First-principles data

Compound & Space group & Theory & Width of the photon-energy range with hyperbolic dispersion [eV] & Average interband contribution to Im(ε) in the 800–2500 nm range \\
\hline
ZrBi4 & I-42m & r2SCAN+rVV10 & 0.00 & 45 \\
Sc₅MgPd₆ & Immm, #71 & DFT (r2SCAN) & 0.00 & 22 \\
Ca₂Rh₃AlSi₄ & P4̄m2, #115 & DFT (r2SCAN) & 0.00 & 40 \\
Ag₂Au₃Zn₆ & Cmmm, #65 & DFT (r2SCAN) & 0.00 & 38 \\
CaLa₂SbN & P4/mmm, #123 & r2SCAN+rVV10 & 0.00 & 15 \\
SrGe₃ & I4/mmm, #139 & DFT (r2SCAN) & 0.22 & 43 \\
Sr₃Pd₂Ga₄ & C2/m, #12 & DFT (r2SCAN) & 0.00 & 32 \\
ytterbium oxide selenide & P3̄m1, #164 & DFT (r2SCAN) & 0.17 & 3.3 \\
Mg5NiCu4 & P4/mmm & DFT (r2SCAN) & 0.00 & 25 \\
Eu₂In & Pnma, #62 & DFT (r2SCAN) & 0.00 & 26 \\
Sc6WBi2 & P-62m & DFT (r2SCAN) & 0.00 & 26 \\
Ca₂AgGe & P4/mmm, #123 & DFT (r2SCAN) & 0.40 & 25 \\
Cu₅Ge₂ & Cmcm, #63 & DFT (r2SCAN) & 0.00 & 44 \\
Pd₅Ga₃ & Cmmm, #65 & DFT (r2SCAN) & 0.00 & 35 \\
Ba₃Mg₇Ga₄ & C2/m, #12 & DFT (r2SCAN) & 0.00 & 38 \\
SrZr₄Se₈ & R3̄m, #166 & r2SCAN+rVV10 & 0.72 & 0.41 \\
ordered Zr₀.₅Ti₂.₅Zn₂ & P4/mmm, #123 & DFT (r2SCAN) & 0.00 & 39 \\
Ni₃Zn₄ & R3̄m, #166 & DFT (r2SCAN) & 0.00 & 29 \\
La3RuC4 & C2/m & DFT (r2SCAN) & 0.00 & 32 \\
LaCu₄P₃ & P4/mmm, #123 & DFT (r2SCAN) & 0.00 & 26 \\
Sc₂Ga₂Al & P4/mbm, #127 & DFT (r2SCAN) & 0.00 & 33 \\
CaAg₃In₃ & Pmmn, #59 & DFT (r2SCAN) & 0.00 & 56 \\
La₄Au & I4/mmm, #139 & DFT (r2SCAN) & 0.00 & 37 \\
Ag3SiSe4 & I-42m & r2SCAN+rVV10 & 0.00 & 7.2 \\